DFT results

Within r2SCAN + SOC, Pt2Ru3V4 (space group C2/m) is found to have a μ_orb of Pt (spins ∥ [0.86 0 1]) of -0.003 μB.
Within r2SCAN + SOC, FeIr2V (space group P4/mmm) is found to have a μ_orb of Fe (spins ∥ c) of 0.064 μB.
CrMg2O6Sb (space group P2_1/m) was studied in r2SCAN + SOC, where its orbital moment μL of Cr for b-axis magnetisation equals -0.029 μB.
MnZn17Zr (space group R3m) was studied in r2SCAN + SOC, where its μ_orb of Zr (spins ∥ c) equals -0.003 μB and its local orbital moment on Zr for spin quantisation along the a axis equals -0.002 μB.
Within r2SCAN + SOC, Co4N (space group Pm-3m) is found to have a local orbital moment on N for spin quantisation along the a axis of 0.002 μB.
CrRu3 (space group P6_3/mmc) was studied in r2SCAN + SOC, where its μ_orb of Cr (spins ∥ c) equals -0.004 μB and its local orbital moment on Cr for spin quantisation along the a axis equals -0.001 μB.
Au2Mn2Pd3 (space group C2/m) was studied in r2SCAN + SOC, where its orbital moment μL of Au for b-axis magnetisation equals 0.006 μB.
La3MnN5 (space group I4/mcm) was studied in r2SCAN + SOC, where its μ_orb of Mn (spins ∥ c) equals -0.011 μB and its local orbital moment on Mn for spin quantisation along the a axis equals -0.008 μB.
Within r2SCAN + SOC, Cu2MnS3 (space group Cmc2_1) is found to have a μ_orb of Cu (spins ∥ c) of 0.027 μB and an orbital moment μL of Cu for b-axis magnetisation of 0.027 μB.
Within r2SCAN + SOC, MnRu2Zr (space group P4/mmm) is found to have a μ_orb of Zr (spins ∥ c) of -0.003 μB and a local orbital moment on Zr for spin quantisation along the a axis of -0.002 μB.
Within r2SCAN + SOC, MnTe4Ti2 (space group C2/m) is found to have an orbital moment μL of Ti for b-axis magnetisation of -0.004 μB.
ScCoNiSn (space group F-43m) was studied in r2SCAN + SOC, where its local orbital moment on Sc for spin quantisation along the a axis equals -0.004 μB, its local orbital moment on Co for spin quantisation along the a axis equals 0.054 μB and its local orbital moment on Ni for spin quantisation along the a axis equals 0.030 μB.
Within r2SCAN + SOC, CFeY2Zn (space group P4/mmm) is found to have a μ_orb of Fe (spins ∥ c) of 0.055 μB.
Within r2SCAN + SOC, EuRbSb (space group P4/nmm) is found to have a μ_orb of Eu (spins ∥ c) of -0.077 μB.
AlCo6La12 (space group Im-3) was studied in r2SCAN + SOC, where its μ_orb of Co (spins ∥ c) equals 0.041 μB and its orbital moment μL of Co for b-axis magnetisation equals 0.044 μB.
Within r2SCAN + SOC, Ga3Ti5V (space group P6_3/mcm) is found to have a μ_orb of V (spins ∥ c) of -0.023 μB and an orbital magnetic moment of vanadium with spins along [1 −1 0] of -0.019 μB.
Within r2SCAN + SOC, Co9MnNb2 (space group P4/mmm) is found to have a μ_orb of Nb (spins ∥ c) of -0.006 μB and a local orbital moment on Nb for spin quantisation along the a axis of -0.006 μB.
YFe4Si6 (space group I-42m) was studied in r2SCAN + SOC, where its orbital magnetic moment of iron with spins along [110] equals 0.020 μB and its orbital magnetic moment of iron with spins along [1 −1 0] equals 0.021 μB.
Within r2SCAN + SOC, O9Sr3Ta2V (space group P-3m1) is found to have a local orbital moment on Ta for spin quantisation along the a axis of -0.003 μB and a local orbital moment on V for spin quantisation along the a axis of -0.033 μB.
Within r2SCAN + SOC, NbV6Ru5 (space group Cmmm) is found to have a μ_orb of Nb (spins ∥ c) of -0.003 μB and a local orbital moment on Nb for spin quantisation along the a axis of -0.003 μB.
Within r2SCAN + SOC, Mo2Ti6Zr (space group P-3m1) is found to have a μ_orb of Zr (spins ∥ c) of -0.004 μB and a local orbital moment on Zr for spin quantisation along the a axis of -0.003 μB.
MnV2 (space group I4/mmm) was studied in r2SCAN + SOC, where its μ_orb of V (spins ∥ c) equals -0.012 μB and its local orbital moment on V for spin quantisation along the a axis equals -0.012 μB.
Within r2SCAN + SOC, Fe2Pt (space group Immm) is found to have a local orbital moment on Pt for spin quantisation along the a axis of 0.098 μB.
Within r2SCAN + SOC, CuNi14W (space group P4/mmm) is found to have a μ_orb of Cu (spins ∥ c) of -0.002 μB and a local orbital moment on Cu for spin quantisation along the a axis of 0.002 μB.
Within r2SCAN + SOC, Ir7Mn (space group Fm-3m) is found to have a μ_orb of Mn (spins ∥ c) of 0.067 μB.
AgAuFePd (space group P4mm) was studied in r2SCAN + SOC, where its μ_orb of Au (spins ∥ c) equals 0.019 μB and its local orbital moment on Au for spin quantisation along the a axis equals 0.029 μB.
CrCoP2 (space group Pmn21) was studied in r2SCAN + SOC, where its local orbital moment on Co for spin quantisation along the a axis equals 0.011 μB and its μ_orb of Co (spins ∥ c) equals 0.010 μB.
FeRh2Sc (space group Fm-3m) was studied in r2SCAN + SOC, where its local orbital moment on Fe for spin quantisation along the a axis equals 0.063 μB and its local orbital moment on Rh for spin quantisation along the a axis equals 0.039 μB.
Within r2SCAN + SOC, shandite-type Co3In2S2 is found to have an orbital magnetic moment of cobalt with spins along [110] of 0.036 μB.
FeHf4Rh3 (space group P4/mmm) was studied in r2SCAN + SOC, where its μ_orb of Fe (spins ∥ c) equals 0.040 μB and its local orbital moment on Fe for spin quantisation along the a axis equals 0.033 μB.
Within r2SCAN + SOC, Pt9V2Zn (space group P4/mmm) is found to have a μ_orb of V (spins ∥ c) of 0.051 μB and a local orbital moment on V for spin quantisation along the a axis of 0.042 μB.
CoO8S2 (space group C2/m) was studied in r2SCAN + SOC, where its μ_orb of Co (spins ∥ [1 0 −0.47]) equals 0.039 μB and its orbital moment μL of Co for b-axis magnetisation equals 0.016 μB.